We ran r²SCAN on orthorhombic GdFeO3 and found that its volume of the conventional unit cell is 229.2 Å³, its number of atoms in the cell is 20 and its volume per atom is 11.46 Å³.
We ran r2SCAN+D3(BJ) on PF3 (Ama2, no. 40) and found that its volume of the conventional unit cell is 260.6 Å³ and its number of formula units Z is 4.
When L12 LuAl3 is calculated with GGA-PBEsol, the volume of the conventional unit cell (4 atoms) is 71.29 Å³.
When ordered NbPd2In0.5Ga0.5 (Pmmm, no. 47) is calculated with GGA-PBEsol, the volume of the conventional unit cell is 125.7 Å³ and the number of atoms in the cell is 8.
When SrIr2As2 (I4/mmm, no. 139) is calculated with r²SCAN, the volume of the conventional unit cell (10 atoms) is 202.0 Å³ and the volume per atom is 20.20 Å³.
We ran r²SCAN on Sc2O(TeO3)2 (C2/c, no. 15) and found that its volume of the conventional unit cell is 670.6 Å³ and its number of atoms in the cell is 44.
When SrAl2ZrO6 (Imm2, no. 44) is calculated with SevenNet-0 (machine-learned potential), the volume of the conventional unit cell is 211.9 Å³ and the number of formula units Z is 2.
When In3AlAs2Bi2 (P3m1, no. 156) is calculated with HISS, the volume of the conventional unit cell is 248.0 Å³ and the number of formula units Z is 1.